With r²SCAN, we obtain for BaCaTi2O6 in Pmm2 a cell volume of 123.3 Å³, a number of formula units Z of 1 and a volume per atom of 12.33 Å³. Calculations on Nb2Te4O13 in No. 2 with r²SCAN yield a unit cell volume (Z = 4) of 1118 Å³. With GGA-PBEsol, we obtain for La2Pd2Sn in P4/mbm a unit-cell volume of 238.1 Å³ and a number of formula units Z of 2. Calculations on BeBrCl in No. 46 with rev-vdW-DF2 yield a volume of the conventional unit cell (Z = 4) of 288.7 Å³. Calculations on beta-Sn with PET-OMAD-S (machine-learned potential) yield a volume of the unit cell of 107.1 Å³ and a number of atoms in the cell of 4. With r2SCAN+D3(BJ), we obtain for SrTe3 in No. 113 a volume of the conventional unit cell of 259.5 Å³ and a number of atoms in the cell of 8. With OFR2, we obtain for MoBO4 in No. 82 a volume of the unit cell (12 atoms) of 167.3 Å³. With r²SCAN, we obtain for Y2HfNbSi2 in No. 115 a unit cell volume of 130.0 Å³ and a number of formula units Z of 1. Calculations on Ba2ZnN2 in No. 139 with PET-MAD-S 1.6 (machine-learned potential) yield a conventional cell volume of 223.7 Å³ and a number of atoms in the cell of 10. With r²SCAN, we obtain for CsBiCr2O8 in P-3 a volume of the conventional unit cell of 225.4 Å³ and a number of atoms in the cell of 12. With LDA+U, we obtain for rutile MoO2 a volume of the conventional unit cell of 68.14 Å³ and a number of formula units Z of 2. Calculations on MgZn3Se3Te in No. 156 with PET-OMAD-S (machine-learned potential) yield a unit-cell volume of 197.8 Å³ and a number of formula units Z of 1. Calculations on Y3ReO7 in C2221 with r²SCAN yield a cell volume (Z = 4) of 579.0 Å³. Calculations on InSc4N5 in No. 166 with GGA-PBE yield a volume of the unit cell (hexagonal axes) of 353.7 Å³ and a number of formula units Z of 3. With LDA, we obtain for B2 TiAu in No. 221 (remark: doubtful) a unit cell volume of 32.53 Å³, a number of atoms in the cell of 2 and a volume per atom of 16.26 Å³. Calculations on LaPdAu2 in No. 160 with AM05 yield a conventional cell volume (hexagonal axes, Z = 3) of 254.9 Å³. With AM05, we obtain for V2AlC in No. 166 a unit cell volume (hexagonal axes) of 143.1 Å³ and a number of atoms in the cell of 12. Calculations on Zr2Ti2Ge3 in No. 12 with r²SCAN yield a volume of the unit cell (14 atoms) of 285.2 Å³. With PET-OMAD-S (machine-learned potential), we obtain for Heusler MgNi2In in No. 225 a unit cell volume (Z = 4) of 227.1 Å³. With PET-MAD-S 1.6 (machine-learned potential), we obtain for PtGa2 in I4/mcm a unit cell volume (Z = 4) of 195.4 Å³. Calculations on SrPtGa6 in No. 123 with r2SCAN+rVV10 yield a conventional cell volume of 153.2 Å³ and a number of atoms in the cell of 8. With rev-vdW-DF2, we obtain for MgSe in No. 166 a volume of the unit cell (hexagonal axes, Z = 6) of 350.7 Å³. With r2SCAN+rVV10, we obtain for c-ZrO2 a cell volume V of 131.0 Å³ and a number of formula units Z of 4. With SevenNet-l3i5 (machine-learned potential), we obtain for MnFe2Co in No. 187 a unit cell volume (4 atoms) of 44.79 Å³.